Computed values

## Zr$_{4}$CN$_{3}$ (R$\bar{3}$m, rhombohedral)
PBEsol results
cell volume V (hexagonal axes): 289.4 Å³
number of formula units Z: 3

## Ba2Ca2Bi2Se (I4/mmm)
r2SCAN+rVV10 results
cell volume V (14 atoms): 527.9 Å³
volume per atom: 37.71 Å³